Computed values

Q: What does r2SCAN give for RhTaO4 (I41md) (at 300 K)?
A: The cubic forces at classical thermal displacements percent of harmonic is 14, the four phonon percent of heat carrying phonons scattering is 5 and the tunnelling percent of conductivity is 2.

Task: estimate the r2SCAN result for Sr2ThH8 (Immm) (at 300 K).
Answer: cubic forces at classical thermal displacements percent of harmonic 17, four phonon percent of heat carrying phonons scattering 6 and tunnelling percent of conductivity 4

Q: What does r2SCAN give for 2H-LiNbS2 (P63/mmc) (at 600 K)?
A: The cubic forces at classical thermal displacements percent of harmonic is 20, the four phonon percent of heat carrying phonons scattering is 13 and the tunnelling percent of conductivity is 4.

Q: What does r2SCAN give for Ce2N2Se (P-3m1) (at 300 K)?
A: The cubic forces at classical thermal displacements percent of harmonic is 12, the four phonon percent of heat carrying phonons scattering is 5 and the tunnelling percent of conductivity is 1.

Q: What does r2SCAN give for Sm3AgSiS7 (P63) (at 600 K)?
A: The cubic forces at classical thermal displacements percent of harmonic is 24, the four phonon percent of heat carrying phonons scattering is 12 and the tunnelling percent of conductivity is 23.